Calculated properties

| compound | symmetry | method | result |
|---|---|---|---|
| tetragonal BaLaNi₂O₆ | P4/mmm | SevenNet-0 (machine-learned potential) | unit cell volume 121.8 Å³; number of atoms in the cell 10; volume per atom 12.18 Å³ |
| tetragonal Ba₄Sr₈MgIn₃ | I4mm | r2SCAN | unit-cell volume 1530 Å³; number of formula units Z 2 |